DFT results

LaP5 (P2_1/m)
functional: DFT (r2SCAN)
electron effective mass m*: 0.76 mₑ

Tl2Sc2TeS6 (C2/m)
functional: r2SCAN+rVV10
electron effective mass m*: 0.36 mₑ

CsPrTiS4 (P2_1/m)
functional: r2SCAN+rVV10
electron effective mass m*: 2.10 mₑ

Mg2Hg2Zn3Te7 (R3m)
functional: DFT (PBEsol)
electron effective mass m*: 0.05 mₑ

SrLaO2Br (Cmcm)
functional: DFT (r2SCAN)
electron effective mass m*: 0.53 mₑ

Li8CoN3 (C2/m)
functional: DFT (r2SCAN)
electron effective mass m*: 0.27 mₑ

C10H8Cl2I2N2Pt (C2/c)
functional: r2SCAN+rVV10
electron effective mass m*: 8.10 mₑ

KNaCe2Se4 (P2/m)
functional: r2SCAN+rVV10
electron effective mass m*: 25.00 mₑ

CsGaO2 (Pbca)
functional: DFT (r2SCAN)
electron effective mass m*: 0.36 mₑ

HfAuIn (F-43m)
functional: DFT (PBEsol)
electron effective mass m*: 0.30 mₑ

Bi3TiTaO9 (P2_1)
functional: DFT (r2SCAN)
electron effective mass m*: 1.30 mₑ

Rb3K3Cd6AsP5 (P31m)
functional: hybrid DFT (HSE06)
electron effective mass m*: 0.09 mₑ